[DFT-HSE06] CoW (Pm-3m) (remark: not the ground state): volume per atom = 13.6 A^3/atom
[r2SCAN+U+rVV10] CaMnSn2Br8 (P2/m): volume per atom = 31.7 A^3/atom
[DFT-r2SCAN] LaPdZn2Ga (Imm2): volume per atom = 19.5 A^3/atom
[DFT-r2SCAN] BaSrCa2Pd (P4/mmm): volume per atom = 42.4 A^3/atom
[DFT-r2SCAN] Ba3Bi2O8 (R-3m): volume per atom = 18.6 A^3/atom
[DFT-r2SCAN] ZrPt6Cu (P4/mmm), at 16 GPa: volume per atom = 14.5 A^3/atom
[r2SCAN+U+rVV10] FeSeF7 (R3m): volume per atom = 18.0 A^3/atom
[DFT-r2SCAN] ScNi4Bi (F-43m): volume per atom = 14.0 A^3/atom